Simulation summary

According to r2SCAN+rVV10, a (105) slab of Mn₃Cr₂ in I4/mmm, No. 139 has a surface energy of 2.16 J/m².